{"formula": "Ba1 O12 Ru2 Sr1 Te2", "sg": "C2", "xc": "r²SCAN", "remark": "another spin order may be lower", "total magnetic moment per formula unit [μB]": 4.00}
{"formula": "Ge1 Ru3", "sg": "Pm-3m", "xc": "HSE06", "remark": "another spin order may be lower", "total magnetic moment per formula unit [μB]": 4.04}
{"formula": "antimony selenoiodide (SbSeI)", "sg": "Pnma", "xc": "HSE06+D3", "total magnetic moment per formula unit [μB]": 0.00}
{"formula": "SrCa2O3", "sg": "P-3m1", "xc": "r²SCAN", "total magnetic moment per formula unit [μB]": 0.00}
{"formula": "Cu1 Mn1 O6 Sb1", "sg": "P42nm", "xc": "r2SCAN+U", "total magnetic moment per formula unit [μB]": 0.00}
{"formula": "Zr6CoSn2", "sg": "P-62m", "xc": "r²SCAN", "total magnetic moment per formula unit [μB]": 0.00}
{"formula": "As24 Cd15 Co1 P8 Sn16", "sg": "P1", "xc": "r2SCAN+rVV10", "total magnetic moment per formula unit [μB]": 0.00}
{"formula": "La1 Mn1 O6 Ti2", "sg": "Pmn21", "xc": "r²SCAN", "total magnetic moment per formula unit [μB]": 1.0}